* SrLiAs (#62): r2SCAN+rVV10 calculated direct gap Eg^dir 1.44 eV